orthorhombic Zn2AuAgCa (#44)
functional: DFT-r2SCAN
average Ca Bader charge: 1.44 e
average Ag Bader charge: -0.33 e
average Au Bader charge: -1.11 e
average Zn Bader charge: 0.00 e

triclinic In2MnZnBr6 (#1)
functional: r2SCAN+U+rVV10
average Zn Bader charge: 1.02 e
average Mn Bader charge: 1.29 e
average In Bader charge: 0.73 e
average Br Bader charge: -0.63 e

monoclinic ScBi2Tl3Se6 (#12)
functional: r2SCAN+rVV10
average Tl Bader charge: 0.56 e
average Bi Bader charge: 1.16 e
average Sc Bader charge: 1.80 e
average Se Bader charge: -0.97 e

monoclinic PtIrB (#11)
functional: DFT-r2SCAN
average Ir Bader charge: -0.18 e
average Pt Bader charge: -0.29 e
average B Bader charge: 0.46 e

hexagonal PdCa2Ge3 (#191)
functional: DFT-r2SCAN
average Ca Bader charge: 1.43 e
average Pd Bader charge: -0.92 e
average Ge Bader charge: -0.64 e

La2NF2 (P-3m1)
functional: r2SCAN+rVV10
average La Bader charge: 1.80 e
average N Bader charge: -1.90 e
average F Bader charge: -0.85 e

orthorhombic MgBiLiO4 (#74)
functional: DFT-r2SCAN
average Li Bader charge: 0.91 e
average Bi Bader charge: 2.53 e
average Mg Bader charge: 1.75 e
average O Bader charge: -1.30 e

Sr2Zn3Ga5 (Ibam)
functional: DFT-r2SCAN
average Sr Bader charge: 1.36 e
average Zn Bader charge: -0.28 e
average Ga Bader charge: -0.38 e